Hg$_3$Mg$_3$Se$_4$Te$_2$ (space group P3m1, No. 156) was studied in PET-OMAD-S+D3(BJ) (machine-learned potential), where its formation enthalpy equals -0.55 eV/atom.
Within PBEsol+D3(BJ), InCdLiSe$_3$ (space group Cm, No. 8) (remark: doubtful: it includes the strain energy of another functional's geometry) is found to have a formation enthalpy of -0.71 eV/atom.
Within DFT (r2SCAN), In$_8$Mg$_4$Sr (space group I4/mmm, No. 139) is found to have a formation enthalpy of -0.21 eV/atom.
Sn$_2$TiCsCl$_8$ (space group P$\bar{1}$, No. 2) was studied in r²SCAN+U+rVV10, where its formation enthalpy equals -1.55 eV/atom.
Within r²SCAN+rVV10, Sn$_2$(SO$_4$)F$_2$·H$_2$O (space group P2$_1$/c, No. 14) is found to have a formation enthalpy of -1.65 eV/atom.
Bi$_2$CaO$_6$ (space group P$\bar{3}$1m, No. 162) was studied in DFT (r2SCAN), where its formation enthalpy equals -1.48 eV/atom.
Li2MgSi (space group F-43m) was studied in DFT (r2SCAN), where its formation enthalpy equals -0.28 eV/atom.
Within PET-MAD-S 1.6 (machine-learned potential), Ba3Ag2Au2In2 (space group Cm) is found to have a formation enthalpy of -0.57 eV/atom.
AlKSb$_4$ (space group Pnma, No. 62) was studied in r²SCAN+rVV10, where its formation enthalpy equals -0.30 eV/atom.
Within DFT (r2SCAN), Os$_3$Ti$_2$Si (space group P$\bar{3}$m1, No. 164) is found to have a formation enthalpy of -0.74 eV/atom.
Within r²SCAN+rVV10, HfAu3 (space group Pmmn) is found to have a formation enthalpy of -0.52 eV/atom.
Within r²SCAN+rVV10, NbK$_2$I$_4$Br$_2$ (space group C2/m, No. 12) is found to have a formation enthalpy of -1.21 eV/atom.
Within vdW-DF-C09, Pb$_2$CdSe$_3$ (space group P$\bar{3}$m1, No. 164) is found to have a formation enthalpy of -0.58 eV/atom.
CdSe (space group R3m) was studied in SCAN+rVV10, where its formation enthalpy equals -0.67 eV/atom. In experiments on CdSe (α, P63mc), the formation enthalpy is -141.9 kJ/mol (298.15 K, from vapour pressure at 813-1013 K, Knudsen effusion).
Within r²SCAN+rVV10, MoW$_3$Te$_6$Se$_2$ (space group P3m1, No. 156) is found to have a formation enthalpy of -0.25 eV/atom.
Within DFT-LDA, PtVHf$_2$ (space group P4/mmm, No. 123) is found to have a formation enthalpy of -0.51 eV/atom.
Ta$_8$CsTe$_{12}$ (space group P$\bar{1}$, No. 2) was studied in r²SCAN+rVV10, where its formation enthalpy equals -0.46 eV/atom.
Within DFT (r2SCAN), Au$_2$PdRhBa$_8$ (space group P2/m, No. 10) is found to have a formation enthalpy of -0.47 eV/atom.
Within DFT (r2SCAN), Ir$_5$Y$_6$ (space group Immm, No. 71) is found to have a formation enthalpy of -0.68 eV/atom.
calcium digermanide (space group P4$_2$/mnm, No. 136) was studied in hybrid DFT (HSE06) (remark: doubtful: it includes the strain energy of another functional's geometry), where its formation enthalpy equals 0.12 eV/atom.
Within AM05, SrCu5Te6 (space group C2/m) (remark: doubtful: it includes the strain energy of another functional's geometry) is found to have a formation enthalpy of -0.07 eV/atom.
Within DFT (r2SCAN), PdUSi (space group Pnma, No. 62) is found to have a formation enthalpy of -0.65 eV/atom.
Within r²SCAN+rVV10, InK$_5$Br$_6$ (space group C2/m, No. 12) is found to have a formation enthalpy of -1.76 eV/atom.
ZnTi (space group P-6m2) was studied in hybrid DFT (HSE06) (remark: doubtful: it includes the strain energy of another functional's geometry), where its formation enthalpy equals -0.02 eV/atom.